Calculated properties

When K8Zn4Ge4O15(O2) in P21 is calculated with derived from HSE06, and from the study of self-trapping (r2SCAN, with the carrier's self-interaction removed), with any spin-orbit correction, the calculated E_g (incl. any SOC shift) − STH level depth is 1.63 eV. When InGa2Sb3 in C2/m is calculated with PBEsol, the mean atomic volume is 30.8 Å³/atom. We ran WC on Co2CrGaO6 in R3 ((0001) in-plane biaxial strain of +1.6%, no out-of-plane cell relaxation) and found that its magnetization M is 0.30 μB per atom. We ran PBEsol on Pb4Hf3RuO12 in P4/mmm and found that its density of electronic states g(E) within roughly 0.4 eV on either side of the Fermi level is 0.225 states/eV per atom. We ran PBEsol + SOC on HfTa2 in P6_3/mmc and found that its highest phonon energy ħω_max is 28 meV. We ran r2SCAN+rVV10 shifted to the HSE06 gap on Tl5BiS4 in C2/m and found that its calculated excess of the optical onset over the energy gap is 0.55 eV, its direct absorption onset at α = 10 μm⁻¹ is 2.01 eV, its direct absorption coefficient at 589 nm is 13 per μm and its ideal PCE at 0.5 μm absorber thickness (direct transitions only) is 18.7 %. We ran r2SCAN on Ni3Pd2AuSe8 in R3m and found that its mean atomic volume is 19.7 Å³/atom. We ran LDA on Cd4SnSe5 in I4/mmm (-1% uniaxial strain along [110]) and found that its density of electronic states g(E) within roughly 0.2 eV on either side of the Fermi level is 0.195 states/eV per atom, its energy difference ΔE with respect to the unstrained lattice is 0.701 meV atom⁻¹ and its uniaxial stress (tension positive) is -1.072 GPa.